Formula & Space group & Case & Functional & Result \\
\hline
Ba2Cd3Bi4 & Cmce & - & r²SCAN+rVV10 & hull distance 0.0 meV atom⁻¹; atomization energy per atom 2.67 eV atom⁻¹; electronic density of states at the Fermi level N(E$_{F}$) 0.32 per eV per atom; Sommerfeld parameter γ from the bare DOS at E$_{F}$ 6.84 mJ/(mol K²); volumetric mass density 8.49 g cm⁻³; DFT+SOC formation energy -0.600 eV atom⁻¹ \\
Y2MgIrO6 & P21/c & - & r²SCAN & isochoric molar heat capacity at 50 K 26 J/(mol K); isochoric molar heat capacity at 100 K 75 J/(mol K); isochoric molar heat capacity at 200 K 152 J/(mol K); isochoric molar heat capacity at 298 K 193 J/(mol K); isochoric molar heat capacity at 600 K 232 J/(mol K); isochoric molar heat capacity at 1000 K 243 J/(mol K) \\
YGa$_{3}$ & Pm$\bar{3}$m, cubic & - & PET-OMAD-S (machine-learned potential) & lowest zone-center optical phonon frequency (negative if imaginary) 86.27 1/cm; average linear thermal expansion coefficient at 300 K 4.823 ×10⁻⁶ K⁻¹; Grüneisen parameter at 300 K 0.515; Cp (300 K) 96.60 J/(mol K); S at 298.15 K 157.16 J/(mol K) \\
PuRhBi & Pnma, orthorhombic & - & r²SCAN & hull distance 0.0 meV atom⁻¹; atomization energy per atom 4.29 eV atom⁻¹; electronic density of states at the Fermi level N(E$_{F}$) 0.65 per eV per atom; Sommerfeld parameter γ from the bare DOS at E$_{F}$ 4.62 mJ/(mol K²); volumetric mass density 13.25 g cm⁻³; DFT+SOC formation energy -0.583 eV atom⁻¹ \\
Rb$_{2}$PdH$_{4}$ & P4$_{2}$/mnm, tetragonal & - & r²SCAN & phonon contribution to the entropy (T = 50 K) 39.2 J/(mol K); phonon contribution to the entropy (T = 100 K) 82.6 J/(mol K); phonon contribution to the entropy (T = 200 K) 137.9 J/(mol K); phonon contribution to the entropy (T = 298 K) 177.1 J/(mol K); phonon contribution to the entropy (T = 600 K) 262.5 J/(mol K); phonon contribution to the entropy (T = 1000 K) 338.1 J/(mol K) \\
BaLaAl$_{2}$Ge$_{2}$ & P$\bar{3}$m1, trigonal & - & r²SCAN & hull distance 24 meV atom⁻¹; atomization energy per atom 4.15 eV atom⁻¹; electronic density of states at the Fermi level N(E$_{F}$) 0.40 per eV per atom; Sommerfeld parameter γ from the bare DOS at E$_{F}$ 5.70 mJ/(mol K²); volumetric mass density 5.07 g cm⁻³ \\
IrCo$_{2}$Al$_{3}$ & P4/mmm, tetragonal & - & PBEsol+DMFT & Sommerfeld parameter γ 10.656 mJ/(mol K²) \\
ordered Mg$_{0.75}$Zn$_{0.25}$Ga$_{3}$ & P4/mmm, tetragonal & - & r²SCAN & hull distance 93 meV atom⁻¹; atomization energy per atom 2.54 eV atom⁻¹; electronic density of states at the Fermi level N(E$_{F}$) 0.31 per eV per atom; Sommerfeld parameter γ from the bare DOS at E$_{F}$ 2.88 mJ/(mol K²); volumetric mass density 5.75 g cm⁻³ \\
CoNiW2Sb4 & P-3m1 & - & PBEsol+DMFT & Sommerfeld parameter γ 10.352 mJ/(mol K²) \\
Ni$_{2}$N & P4/mmm, tetragonal & - & PBEsol, harmonic & edge ratio ν$_{high}$/ν$_{low}$ of the lowest-frequency vibrational band gap calculated with PBEsol (1 if no gap opens) 1.29; PBEsol zero-point energy 55.2 meV atom⁻¹; harmonic lattice entropy at 298 K from PBEsol phonons 73.5 J/(mol K) \\
MgTi$_{3}$Zn$_{6}$ & P2$_{1}$/m, monoclinic & - & r²SCAN & hull distance 86 meV atom⁻¹; atomization energy per atom 2.63 eV atom⁻¹; electronic density of states at the Fermi level N(E$_{F}$) 0.35 per eV per atom; Sommerfeld parameter γ from the bare DOS at E$_{F}$ 8.3 mJ/(mol K²); volumetric mass density 6.05 g cm⁻³ \\
VGe$_{2}$ & I4/mmm, tetragonal & - & GGA-PBEsol & lowest zone-center optical phonon frequency (negative if imaginary) 171.2 1/cm; average linear thermal expansion coefficient at 300 K 11.25 ×10⁻⁶ K⁻¹; CTE perpendicular to c at 300 K 10.53 ×10⁻⁶ K⁻¹; c-axis coefficient of thermal expansion (CTE) at 300 K 12.68 ×10⁻⁶ K⁻¹; Grüneisen parameter at 300 K 1.824; Cp (300 K) 71.61 J/(mol K) \\
YNiAl$_{3}$(001) surface & Pnma, orthorhombic & 5.3-Å-thick slab & PBEsol+DMFT & Sommerfeld parameter γ 7.460 mJ/(mol K²) \\
La5Sn & Cmmm & - & r²SCAN & hull distance 44 meV atom⁻¹; atomization energy per atom 4.15 eV atom⁻¹; electronic density of states at the Fermi level N(E$_{F}$) 1.22 per eV per atom; Sommerfeld parameter γ from the bare DOS at E$_{F}$ 17.22 mJ/(mol K²); volumetric mass density 6.60 g cm⁻³; DFT+SOC formation energy -0.326 eV atom⁻¹ \\
RbAuI$_{3}$ & C2/m, monoclinic & - & r²SCAN+rVV10 & isochoric molar heat capacity at 50 K 89.0 J/(mol K); isochoric molar heat capacity at 100 K 111.5 J/(mol K); isochoric molar heat capacity at 200 K 121.0 J/(mol K); isochoric molar heat capacity at 298 K 123.0 J/(mol K); isochoric molar heat capacity at 600 K 124.5 J/(mol K); isochoric molar heat capacity at 1000 K 124.5 J/(mol K) \\
ZrFe$_{2}$Zn$_{20}$ & Fd$\bar{3}$m, cubic & - & r²SCAN & hull distance 0.0 meV atom⁻¹; atomization energy per atom 2.05 eV atom⁻¹; electronic density of states at the Fermi level N(E$_{F}$) 0.28 per eV per atom; Sommerfeld parameter γ from the bare DOS at E$_{F}$ 15.2 mJ/(mol K²); volumetric mass density 7.66 g cm⁻³ \\